DFT results

formula	space group	system	theory	remark	result
V2Ga4O9	#165	-	r2SCAN+U	-	occupation n_4s per Ga atom 0.5; DOS-weighted average of E − E_VBM over occupied Ga 4s states -7.53 eV; occupation n_4p per Ga atom 0.7; DOS-weighted average of E − E_VBM over occupied Ga 4p states -5.56 eV; occupation n_3d per V atom 3.1; DOS-weighted average of E − E_VBM over occupied V 3d states -2.31 eV
Ni3Al	Pmmn	(001) surface, 8.6 Å film	HSE06	-	average DOS within approximately ±0.2 eV of the Fermi level 0.430 states/eV per atom
Ga4AuPtY2	#38	-	r2SCAN	-	occupation n_4d per Y atom 2.1; centroid of the occupied Y 4d PDOS (EF = 0) -2.84 eV; occupation n_5d per Pt atom 8.9; centroid of the occupied Pt 5d PDOS (EF = 0) -3.80 eV; occupation n_5d per Au atom 9.4; centroid of the occupied Au 5d PDOS (EF = 0) -5.66 eV
ordered Ba1.5Sr1.5SbN	#194	vacancy on the N sublattice, growth conditions giving the lowest defect formation energy	r2SCAN+rVV10 with HSE06 band edges	further charges may be stable	formation energy for EF in the middle of the band gap -0.11 eV